Calculated properties

At the Boltzmann equation in r2SCAN+U, with Cu's mass set to 197 level, CuCo<sub>2</sub>AuO<sub>4</sub> in P-6m2 (temperature: 300, mass of: Cu, mass: 197.0) shows a κ<sub>C</sub>/(κ<sub>P</sub> + κ<sub>C</sub>) at T = 300 K (phonon BTE, r2SCAN+U, mass substitution on one element) of 0.11 %, a proportion of heat-carrying phonon scattering caused by 4-phonon interactions at 300 K (Peierls-Boltzmann equation, r2SCAN with a Hubbard U correction, one element assigned a different mass) of 8.1 %, a Λ<sub>50</sub> at 300 K (phonon BTE, r2SCAN+U, mass of one element changed) of 103.6 nm, a κ<sub>L</sub> along a at 300 K (r2SCAN+U BTE, one element's mass changed) of 86.04 W/(m K), a b-axis lattice thermal conductivity κ<sub>l</sub> at T = 300 K from Boltzmann transport theory in r2SCAN+U, with one element assigned a different mass of 86.04 W/(m K) and a r²SCAN+U Boltzmann transport lattice thermal conductivity κ<sub>lat</sub> along c at 300 K with one element assigned a different mass of 44.95 W/(m K).